Simulation summary

## TiRhCuAl in F$\bar{4}$3m
PBEsol results
DOS within ~0.2 eV of E$_{F}$: 0.807 states/eV per atom
mean Fermi speed: 2.831 10⁵ m/s
VRH shear modulus G: 55.39 GPa
Hill Young's modulus E$_{H}$: 150.6 GPa
elastic stiffness c11: 211.7 GPa
elastic stiffness c12: 162.2 GPa

## Re$_{2}$CoZn in P4mm
TPSS results
DOS within ~0.2 eV of E$_{F}$: 0.735 states/eV per atom
mean Fermi speed: 2.865 10⁵ m/s
spin polarization near the Fermi level: 4.76 %
highest spin moment of any atom: 1.031 Bohr magnetons

## Hf$_{5}$Mn$_{4}$Ga(110) surface in P4/mmm, 6.7 Å film
r2SCAN results
DOS within ~0.2 eV of E$_{F}$: 0.869 states/eV per atom
spin polarization near the Fermi level: -40.78 %
highest spin moment of any atom: 3.564 Bohr magnetons

## TiNiGeSi in Pmn2$_{1}$
r2SCAN results
DOS within ~0.2 eV of E$_{F}$: 0.280 states/eV per atom

## HfNbPd in P4/nmm
BEEF-vdW results
DOS within ~0.2 eV of E$_{F}$: 0.753 states/eV per atom

## Fe$_{3}$Al in Fm$\bar{3}$m, -1% biaxial strain in the (001) plane
PBEsol results
DOS within ~0.2 eV of E$_{F}$: 0.912 states/eV per atom
mean Fermi speed: 2.334 10⁵ m/s
spin polarization near the Fermi level: -29.36 %
highest spin moment of any atom: 2.339 Bohr magnetons
E(ε) − E(0): 1.017 meV per atom
direction-averaged in-plane stress σ$_{ip}$ (positive for tension): -1.463 GPa
measured: unstrained Fe3Al (Fm-3m): ordered moment = 2.2 μB (for Fe, Fe site with eight Fe neighbours)

## Pd$_{2}$Se$_{3}$ in R$\bar{3}$
PBEsol results
DOS within ~0.2 eV of E$_{F}$: 0.533 states/eV per atom

## CuSnSb$_{2}$ in I$\bar{4}$2d, at 3 GPa
r2SCAN results
DOS within ~0.2 eV of E$_{F}$: 0.480 states/eV per atom

## ordered NbGa$_{0.5}$Al$_{1.5}$ in R$\bar{3}$m
AM05 results
remark: doubtful
DOS within ~0.2 eV of E$_{F}$: 0.600 states/eV per atom

## BaMg$_{2}$Ge$_{2}$(100) surface in I4/mmm, 4.6 Å film
r2SCAN results
DOS within ~0.2 eV of E$_{F}$: 0.299 states/eV per atom

## SrYMg$_{4}$Pt$_{2}$ in Amm2
r2SCAN results
DOS within ~0.2 eV of E$_{F}$: 0.553 states/eV per atom

## TiRu2Sb in P4/mmm
MN15-L results
DOS within ~0.2 eV of E$_{F}$: 0.569 states/eV per atom
mean Fermi speed: 3.483 10⁵ m/s

## CaY$_{2}$SnO in P4/mmm
LDA results
DOS within ~0.2 eV of E$_{F}$: 0.670 states/eV per atom

## YCu$_{4}$P$_{2}$(001) surface in P4$_{2}$/mnm, 7.5 Å film
optB86b-vdW results
DOS within ~0.2 eV of E$_{F}$: 0.290 states/eV per atom

## Ni5LiP in P4/mmm, +1.5% uniaxial strain along [110]
PBEsol results
DOS within ~0.2 eV of E$_{F}$: 1.108 states/eV per atom
spin polarization near the Fermi level: -22.45 %
highest spin moment of any atom: 0.166 Bohr magnetons
E(ε) − E(0): 1.407 meV per atom
uniaxial stress (tension positive): 2.598 GPa

## ordered SrIn$_{0.75}$Al$_{0.25}$ in Pmm2, +2.4% shear strain between [100] and [001]
LDA results
DOS within ~0.2 eV of E$_{F}$: 0.535 states/eV per atom
E(ε) − E(0): 0.508 meV per atom
tangential stress: 0.194 GPa

## Cr3Si-type Nb$_{3}$Pt, -3% biaxial strain in the (110) plane, other dimensions held
vdW-DF3-opt2 results
DOS within ~0.2 eV of E$_{F}$: 1.179 states/eV per atom

## Ru3NiAl6 in Amm2
PBEsol results
DOS within ~0.2 eV of E$_{F}$: 0.370 states/eV per atom
VRH shear modulus G: 88.90 GPa
Hill Young's modulus E$_{H}$: 228.8 GPa
Hill-averaged Poisson ratio: 0.287
v$_{L}$ (polycrystal): 6.742 km s⁻¹
polycrystalline transverse sound velocity: 3.684 km s⁻¹

## Ca$_{2}$LaPt$_{2}$PdGa$_{3}$ in Amm2
WC results
DOS within ~0.2 eV of E$_{F}$: 0.546 states/eV per atom

## Mg6CuGa2 in P-62m
r2SCAN results
DOS within ~0.2 eV of E$_{F}$: 0.350 states/eV per atom
VRH shear modulus G: 30.61 GPa
Hill Young's modulus E$_{H}$: 77.17 GPa
elastic stiffness c11: 108.2 GPa
elastic stiffness c12: 29.15 GPa
elastic stiffness c13: 37.14 GPa

## B2 RhAl in Pm$\bar{3}$m, +0.75% biaxial strain in the (001) plane
LAK results
DOS within ~0.2 eV of E$_{F}$: 0.275 states/eV per atom
mean Fermi speed: 5.539 10⁵ m/s
E(ε) − E(0): 1.770 meV per atom
direction-averaged in-plane stress σ$_{ip}$ (positive for tension): 2.782 GPa

## Au$_{2}$Cu, (001) film, about 11 Å thick, with Zn for the outermost Au
HSE06 results
DOS within ~0.2 eV of E$_{F}$: 0.249 states/eV per atom

## AuBiOTe in Cmme, at 3 GPa
PBEsol results
DOS within ~0.2 eV of E$_{F}$: 0.024 states/eV per atom

## Cu$_{7}$Ge in Fm$\bar{3}$m, +1.5% shear strain between [110] and [001]
WC results
DOS within ~0.2 eV of E$_{F}$: 0.276 states/eV per atom